* MgScIrPt in F-43m: PET-MAD-S 1.6 (machine-learned potential) unit cell volume 255.5 Å³, number of atoms in the cell 16
* intermetallic NbMo2Ru9 in P-3m1, no. 164: r2SCAN+rVV10 unit cell volume (Z = 1) 168.9 Å³
* La5Ge3 (lanthanum germanide) in P6_3/mcm, no. 193: PBE unit cell volume 490.1 Å³, number of formula units Z 2
* Ca2MgF6 (calcium magnesium fluoride) in I4/mmm, no. 139: WC unit cell volume (18 atoms) 220.8 Å³
* Br6CsSbSn in P312, no. 149: r2SCAN unit cell volume 393.8 Å³, number of atoms in the cell 9, volume per atom 43.76 Å³
* Ge2Sb2Se5 in P-3m1, no. 164: rev-vdW-DF2 unit cell volume (Z = 1) 225.9 Å³
* GdMoC2 (gadolinium molybdenum carbide) in Pnma, no. 62: r2SCAN unit cell volume (Z = 4) 212.3 Å³
* La2Ag2SnSi (lanthanum silver tin silicide) in P3m1, no. 156: r2SCAN unit cell volume 151.9 Å³, number of formula units Z 1
* RuSi2 (ruthenium silicide) in Fm-3m, no. 225: PBEsol unit cell volume (12 atoms) 179.4 Å³
* C3N2Ti6 in C2/m, no. 12: PET-MAD-S 1.6 (machine-learned potential) unit cell volume (22 atoms) 237.9 Å³, volume per atom 10.81 Å³
* S2Sc3Se2 in C2/m, no. 12: r2SCAN unit cell volume 312.7 Å³, number of formula units Z 2
* LaO6PtSb in P312, no. 149: r2SCAN unit cell volume 125.6 Å³, number of atoms in the cell 9